First-principles data

Within r²SCAN+rVV10, DyRu2SiC (Cmcm) (partner: Cu(001)) is found to have a work of adhesion to Cu(001) by r2SCAN+rVV10 of 2.95 J/m², a wetting ratio with Cu(001) by r2SCAN+rVV10 of 0.72 and an energy of the interface with Cu(001) by r2SCAN+rVV10 of 1.18 J/m².